lithium silver ruthenium fluoride Li2AgRuF8 in Cmmm / r2SCAN shifted to the HSE06 gap / long-wavelength refractive index 2.38 / optical permittivity ε_opt 5.68 / birefringence Δn at long wavelengths 1.666 / refractive-index anisotropy at 589 nm 4.133 / direct absorption onset at α = 1 μm⁻¹ 1.35 eV
Li3PaNp3S8 in R-3m / r2SCAN shifted to the HSE06 gap / long-wavelength refractive index 2.54 / optical permittivity ε_opt 6.45 / optical constant n at 589 nm 3.08 / birefringence Δn at long wavelengths 0.408 / refractive-index anisotropy at 589 nm 1.286 / direct absorption onset at α = 1 μm⁻¹ 1.65 eV